Computed values

When TlNpPuO6 in C2/m, no. 12 is calculated with r2SCAN+U, the conventional cell volume is 694.4 Å³ and the number of formula units Z is 4.

We ran r2SCAN+rVV10 on CuScS2 in P3m1, no. 156 and found that its cell volume (Z = 1) is 71.60 Å³.

We ran DFT (r2SCAN) on MnCo4Al5 in P4/mmm, no. 123 and found that its unit cell volume is 117.5 Å³ and its number of atoms in the cell is 10.

When BaMgAu2Ga in I-4m2, no. 119 is calculated with HSE12, the conventional cell volume is 243.3 Å³ and the number of formula units Z is 2.

We ran r2SCAN+D3(BJ) on ZnTe in R-3m and found that its unit-cell volume (hexagonal axes, Z = 6) is 334.3 Å³.

When B6NP4As in P3m1, no. 156 is calculated with GFN1-xTB (tight binding), the unit cell volume (Z = 1) is 134.2 Å³.

When B2 CoAl in Pm-3m, no. 221 is calculated with DFT (r2SCAN), the unit cell volume is 22.50 Å³, the number of formula units Z is 1 and the volume per atom is 11.25 Å³.

When Ag2HgSiS4 in Pna21, no. 33 is calculated with DFT (r2SCAN), the unit cell volume (Z = 4) is 717.1 Å³ and the volume per atom is 22.41 Å³.

We ran PET-MAD-S 1.6 (machine-learned potential) on In2SnF6 in Fm-3m, no. 225 and found that its cell volume (36 atoms) is 649.5 Å³ and its volume per atom is 18.04 Å³.

We ran DFT (r2SCAN) on Pb3CdS2Se2 in R-3m and found that its volume of the conventional unit cell (hexagonal axes) is 630.1 Å³ and its number of formula units Z is 3.

We ran PET-OMat-S (machine-learned potential) on Cd6S3TeSe2 in P31m, no. 157 and found that its unit cell volume (Z = 1) is 347.6 Å³ and its volume per atom is 28.97 Å³.

When InRhIrO6 in P-31c, no. 163 is calculated with DFT (r2SCAN), the volume of the unit cell is 207.5 Å³ and the number of atoms in the cell is 18.

When Na2PdCl5 in P-1 is calculated with DFT (r2SCAN), the unit cell volume (Z = 2) is 393.6 Å³.

When Mg3Zn2HgS6 in P3m1 is calculated with DFT (r2SCAN), the unit-cell volume (Z = 1) is 265.8 Å³.

When Lu2CoCuO6 in R-3, no. 148 is calculated with PET-OMat-S (machine-learned potential), the unit cell volume (hexagonal axes, Z = 3) is 320.7 Å³ and the volume per atom is 10.69 Å³.

We ran hybrid DFT (HSE06) on NaPt2Se3 in P63mc, no. 186 and found that its conventional cell volume is 556.6 Å³ and its number of atoms in the cell is 24.

When Ti2IrRh3Sn2 in C222, no. 21 is calculated with hybrid DFT (HSE06), the conventional cell volume (16 atoms) is 246.2 Å³ and the volume per atom is 15.39 Å³.

We ran r2SCAN+rVV10 on Na2Sc2HfSe6 in C2/m, no. 12 and found that its cell volume V (22 atoms) is 533.5 Å³ and its volume per atom is 24.25 Å³.

When barite-type SrSO4 is calculated with DFT (r2SCAN), the unit cell volume is 308.2 Å³, the number of atoms in the cell is 24 and the volume per atom is 12.84 Å³.

We ran BLYP on 1T-ZrS2 in P-3m1, no. 164 (remark: it relaxed far from the starting structure) and found that its unit cell volume (Z = 1) is 133.7 Å³.

We ran r2SCAN+D3(BJ) on Ir4CuAl5 in P4/mmm, no. 123 and found that its unit cell volume (10 atoms) is 131.2 Å³ and its volume per atom is 13.12 Å³.

When arsenopyrite-type FeAsTe is calculated with r2SCAN+rVV10, the cell volume is 212.6 Å³ and the number of atoms in the cell is 12.

We ran DFT (r2SCAN) on Rb2Sb2STe2Se in P1, no. 1 and found that its unit cell volume (8 atoms) is 317.5 Å³.

We ran MACE-MPA-0 (machine-learned potential) on CdMnSeTe in I-4m2, no. 119 (remark: not the ground state) and found that its unit cell volume is 1002 Å³, its number of atoms in the cell is 32 and its volume per atom is 31.33 Å³.